DFT results

| formula | symmetry | functional | Im ε$_{inter}$ at ħω = 0.5 eV | Im ε$_{inter}$ at ħω = 0.75 eV | Im ε$_{inter}$ at ħω = 1 eV | Im ε$_{inter}$ at ħω = 1.25 eV | Im ε$_{inter}$ at ħω = 1.5 eV | Im ε$_{inter}$ at ħω = 2 eV |
|---|---|---|---|---|---|---|---|---|
| Zn$_7$Ga$_{12}$Al | R$\bar{3}$, rhombohedral | DFT (r2SCAN) | 241 | 147 | 94 | 70 | 53 | 29 |